1. Bi5Al2O12 [C2/m]: DFT (r2SCAN) V/N 13.2 Å³ per atom
2. Pb2CdSnSe4 [R3m]: hybrid DFT (HSE06) V/N 27.2 Å³ per atom
3. Pt4GeSe5 [R-3m]: DFT (r2SCAN) V/N 18.6 Å³ per atom
4. Rb3Cu2InF9 [C2/m]: DFT (r2SCAN) V/N 15.2 Å³ per atom
5. CuCd2GaSe4 [I-42m]: r²SCAN+rVV10 V/N 24.8 Å³ per atom
6. MnFe3Zn2Al2 [Fmmm]: PET-OMat-S (machine-learned potential) (remark: doubtful: it relaxed to a cell whose proportions differ from the given one's by over 8%) V/N 12.8 Å³ per atom
7. AuIn2GaO5 [C2/m]: DFT (r2SCAN) V/N 13.6 Å³ per atom
8. ordered HgSn0.5Si0.5P2 [I-4]: DFT (r2SCAN) V/N 23.2 Å³ per atom
9. La0.65Y0.35NbO4 [C2/c], random substitutional alloy: DFT (r2SCAN) V/N 13.4 Å³ per atom
10. BaSrGe2O6 [Fm-3m]: DFT (r2SCAN) V/N 11.5 Å³ per atom
11. Nb3Ni2 [P6_3/mmc]: DFT (r2SCAN) V/N 16.5 Å³ per atom
12. NpGe3 [P4/mmm]: BEEF-vdW V/N 19.4 Å³ per atom